Task: estimate the r²SCAN result for TaZr4Hf3N8 (R-3m).
Answer: convex hull distance ΔE_hull 84 meV per atom, E_coh 7.31 eV per atom, N(EF) 0.33 per eV per atom, band value of the electronic specific heat coefficient 12.5 mJ/(mol K²), mass density 10.6 g/cm3 and DFT+SOC formation energy -1.804 eV per atom

Q: What does r²SCAN+rVV10 give for Bi2Ba2S5 (C2/m)?
A: The S_vib(50 K) is 60.3 J/(mol K), the S_vib(100 K) is 149.4 J/(mol K), the S_vib(200 K) is 279.0 J/(mol K), the S_vib(298 K) is 362.7 J/(mol K), the S_vib(600 K) is 515.7 J/(mol K) and the S_vib(1000 K) is 630.0 J/(mol K).